Computed values

We ran r²SCAN on orthorhombic LaRu2B2 in Fddd and found that its electron phonon coupling lambda is 0.40, its three lowest branches share of lambda is 21 %, its superconducting temperature is 0.31 K, its superconducting temperature anisotropic is 0.41 K, its superconducting temperature by McMillan's formula is 0.40 K and its superconducting temperature by Allen and Dynes formula is 0.40 K.
When Ti3AlN(110) grown on BaTiF6(01-12) is calculated with r²SCAN+rVV10 (remark: this method failed a lab check: work of separation), the work of separation is 2.09 J/m².